HfZrAs2S2 (space group C2), neutral Zr-on-Hf antisite, 30-atom cell, from the pure elements / r²SCAN+D3(BJ)-ATM (remark: doubtful: it includes the strain energy of another functional's geometry) / formation energy: -0.24 eV
LaCoAl4 (space group Pmma, no. 51), neutral Co vacancy defect (Vac_{Co}), Co-rich / DFT (r2SCAN) / formation energy: 2.10 eV
BaNi2Si2 (space group Cmcm, no. 63), neutral Ba vacancy defect (Vac_{Ba}), Ba-rich / DFT (r2SCAN) / formation energy: 3.56 eV
Sc3Zn9Al2 (space group C2/m, no. 12), neutral Al vacancy defect (Vac_{Al}), 28-atom cell, from the pure elements / PET-OMAD-S (machine-learned potential) / formation energy: 1.39 eV
In6Se3S2 (space group C2/m), neutral In vacancy (next to 3 S), 33-atom cell, from the pure elements / DFT (PBEsol) / formation energy: 0.63 eV
Pb4SSeTe2 (space group R-3m, no. 166), neutral Se vacancy defect (Vac_{Se}), 32-atom cell, from the pure elements / AM05 (remark: doubtful: it includes the strain energy of another functional's geometry) / formation energy: 2.50 eV
SrPtAu11 (space group P-1), neutral Au vacancy (site 7 of 7), 26-atom cell, from the pure elements / vdW-DF3-opt1 (remark: doubtful: it includes the strain energy of another functional's geometry) / formation energy: 0.62 eV
Ba2SrZn (space group P4/mmm, no. 123), neutral Sr antisite on the Ba site (Sr_{Ba}), 32-atom cell, from the pure elements / DFT (PBEsol) / formation energy: 0.02 eV